Computed values

SnCl3 (C2/m) was studied in HSE06+D3, where its lowest zone-center optical phonon frequency (negative if imaginary) equals 18.13 cm⁻¹.
Mg3V2O8 (Cmce) (-1% biaxial strain in the (001) plane) was studied in GGA-PBEsol, where its lowest zone-center optical phonon frequency (negative if imaginary) equals 135.3 cm⁻¹, its average high-frequency dielectric constant equals 3.816 and its directionally averaged long-wavelength refractive index equals 1.953.
Within rVV10, ordered GaSbSe₀.₅S₀.₅Te₂ (P2/m) is found to have a lowest zone-center optical phonon frequency (negative if imaginary) of -89.30 cm⁻¹.
Within r²SCAN, Zr₂MoPd (P4/mmm) (using the Ti₂MoPd cell parameters) is found to have a lowest zone-center optical phonon frequency (negative if imaginary) of 128.4 cm⁻¹.
Within GGA-PBEsol, Ga₃Al₂BAs₆ (P3m1) (ε_biax = +1.6% in the (0001) plane, all other strains zero) is found to have a lowest zone-center optical phonon frequency (negative if imaginary) of 40.92 cm⁻¹.
Cu₂ZnTiS₂Se₂ (Fmm2) was studied in HSE, where its lowest zone-center optical phonon frequency (negative if imaginary) equals 65.03 cm⁻¹.
LiYCl₄ (C2/m) was studied in r2SCAN+D3(BJ), where its lowest zone-center optical phonon frequency (negative if imaginary) equals 71.08 cm⁻¹.
Within HSE, CaAlGa3O7 (P1) (-1% uniaxial strain along [010]) is found to have a lowest zone-center optical phonon frequency (negative if imaginary) of 91.61 cm⁻¹.
ZrCoNiZn (F4̄3m) was studied in optB88-vdW, where its lowest zone-center optical phonon frequency (negative if imaginary) equals 152.1 cm⁻¹.
Mo2Co (I4/mcm) was studied in EAM (force field), where its lowest zone-center optical phonon frequency (negative if imaginary) equals 148.5 cm⁻¹.
Within GGA-PBEsol, CaPdAl₆ (P4/mmm) is found to have a lowest zone-center optical phonon frequency (negative if imaginary) of 101.2 cm⁻¹.
Within HSE03, ZnPd₂Cu (Fm3̄m) (+1.6% (110) biaxial strain) is found to have a lowest zone-center optical phonon frequency (negative if imaginary) of 141.6 cm⁻¹.